ε-Bi$_2$O$_3$ (Pccn)
functional: PBEsol
lowest optical phonon at the zone centre (negative if imaginary): 30.19 cm⁻¹
mean electronic relative permittivity: 5.878
long-wavelength refractive index (mean over directions): 2.425
expt.: Bi2O3 (P21/c): refractive index = 2.48 (at 580 nm)

Ni$_2$Cu$_3$Zn$_4$ (C2/m)
functional: r²SCAN
field gradient Vzz (Ni): 1.87 ×10²¹ V/m²
field gradient's asymmetry (Ni): 0.37
quadrupole coupling size (Ni): 7.31 MHz
highest NQR line (Ni): 3.74 MHz

Ba$_2$GaSbO (P2$_1$/m), p-type conduction
functional: r2SCAN + SOC
remark: The undoped crystal's own electrons and holes change the coefficient by 10 μV/K or more up to 10¹⁹ per cm³ at 600 K and up to 10²⁰ at 900 K, and the second set's often at heavier doping and lower temperature too. Those values, of which some even have their sign reversed, hang on the gap, and on giving electrons and holes the same relaxation time. r2SCAN usually makes a gap too narrow. HSE06 gives these bands a gap of 0.51 eV
highest power factor over relaxation time (300 K): 8.7 ×10¹⁰ W/(m K² s)
highest power factor over relaxation time (900 K): 24 ×10¹⁰ W/(m K² s)

SrIn2Bi2 (Cmcm)
functional: r2SCAN+rVV10
nearest neighbours (In–Bi): 3.21 Å
nearest neighbours (Bi–Bi): 3.28 Å
nearest neighbours (In–In): 3.28 Å
nearest neighbours (Sr–Bi): 3.43 Å

CuRuO(AsO4) (P-1)
functional: r²SCAN
energy above hull: 52 meV/atom
cohesive energy: 4.49 eV/atom
density: 5.95 g/cm³

Y$_2$Ni$_2$Ga$_3$ (C2/m)
functional: r²SCAN
volume: 17 Å³ per atom

Tl3Ba2USe6 (C2/m)
functional: r2SCAN+rVV10
field gradient Vzz (Ba): 5.56 ×10²¹ V/m²
field gradient's asymmetry (Ba): 0.36
quadrupole coupling size (Ba): 31.7 MHz
highest NQR line (Ba): 16.2 MHz

MnAlSi (I4mm), p-type conduction
functional: r2SCAN + SOC
remark: The undoped crystal's own electrons and holes change the coefficient by 10 μV/K or more up to 10¹⁸ per cm³ at 600 K and up to 10¹⁹ at 900 K, and the second set's often at heavier doping and lower temperature too. Those values, of which some even have their sign reversed, hang on the gap, and on giving electrons and holes the same relaxation time. HSE06 gives these bands a gap of 2.00 eV
Seebeck coefficient at 300 K (doping 1e+18 per cm³): 631 μV/K
Seebeck coefficient at 300 K (doping 1e+19 per cm³): 433 μV/K
Seebeck coefficient at 300 K (doping 1e+20 per cm³): 237 μV/K
Seebeck coefficient at 300 K (doping 1e+21 per cm³): 64 μV/K

Co2RuInC (P4/mmm)
functional: r²SCAN
largest spin moment within a sphere: 1.24 μB
best other order less best altermagnet: -191 meV per magnetic atom

ordered Ta$_{1.8}$Nb$_{0.2}$O$_5$ (I$\bar{4}$)
functional: r2SCAN shifted to the HSE06 gap
refractive index at long wavelengths: 2.08
electronic permittivity: 4.33
refractive index at 589 nm: 2.14
birefringence at long wavelengths: 0.066
birefringence at 589 nm: 0.073
Abbe number: 27

Ba$_2$SrCaPt (P4/mmm)
functional: r²SCAN
quadrupole coupling size (Ca): 4.24 MHz
highest NQR line (Ca): 0.909 MHz

Hf2ZrRh3 (P-3m1)
functional: r²SCAN
states at the Fermi level per eV per atom of its element (Hf 5d): 0.63
states at the Fermi level per eV per atom of its element (Zr 4d): 0.96
states at the Fermi level per eV per atom of its element (Rh 4d): 0.51

cristobalite-type BAsO$_4$, arsenic-site iron, at the allowed chemical potentials that minimize its formation energy
functional: r2SCAN with HSE06 band edges
remark: further charges may be stable
formation energy with Fermi level at valence band top (charge -4): 23.32 eV

MgZnNiF$_6$ (P$\bar{3}$1c), temp. 300 K
functional: r2SCAN+U
lattice thermal conductivity: 6.6 W/(m K)
isotopically pure lattice thermal conductivity: 6.7 W/(m K)
lattice thermal conductivity in 100 nm grains: 4.7 W/(m K)
lattice thermal diffusivity: 2.1 mm²/s
isochoric heat capacity: 3.17 MJ/(m³ K)
heat capacity weighted anharmonic linewidth percent of frequency: 2.0

HfZrSeO5 (Pm)
functional: DD-r2SCANH
theoretical smallest direct gap: 2.365 eV

Nb$_{12}$AuGa$_3$ (Pmmm)
functional: r²SCAN
net spin moment (with spin-orbit coupling): 0.48 μB per formula unit

Cu$_3$HgMnSbO$_6$ (P1), start: r²SCAN+U
functional: DFT (r2SCAN+U)
band gap of the r2SCAN+U run from which G0W0 starts: 0.36 eV

InGaTe2 (Pm)
functional: r2SCAN+rVV10
lattice thermal conductivity along a at 300 K by the Boltzmann equation in r2SCAN: 8.66 W/(m K)
lattice thermal conductivity along b at 300 K by the Boltzmann equation in r2SCAN: 9.59 W/(m K)
lattice thermal conductivity along c at 300 K by the Boltzmann equation in r2SCAN: 1.87 W/(m K)
free path beyond which half of the heat is carried at 300 K by the Boltzmann equation in r2SCAN: 107.4 nm
mean lattice thermal conductivity with one isotope of each element at 300 K by the Boltzmann equation in r2SCAN: 6.65 W/(m K)
share of the heat-carrying phonons' scattering that is by four-phonon collisions at 300 K by the Boltzmann equation in r2SCAN: 12.6 %

Ca$_4$NAsTe (Cmcm)
functional: HSE06
theoretical band gap: 1.5 eV

Mg2TiRh2 (Cmmm)
functional: r²SCAN
energy of formation: -0.6 eV per atom

rhombohedral B4C (R-3m)
functional: optB88-vdW
theoretical band gap: 1.6 eV
expt.: band gap = 2.0 eV (icosahedral)

NaCa$_2$GaF$_8$ (Cmmm)
functional: r²SCAN
theoretical band gap: 7.2 eV

ZrTa$_2$Co$_9$ (R$\bar{3}$m)
functional: r²SCAN
resistivity times mean free path along worst axis: 16.7 ×10⁻¹⁶ Ω m²
spin polarisation of current: 26 %

Dy2Si2O7 (P-1)
functional: r2SCAN, harmonic
top of the phonon spectrum by r2SCAN: 1085 cm⁻¹
lowest phonon among the waves that double the cell (negative if imaginary) by r2SCAN: 16 cm⁻¹
ratio of the lowest phonon gap's upper edge to its lower (1 if there is no gap) by r2SCAN: 1.12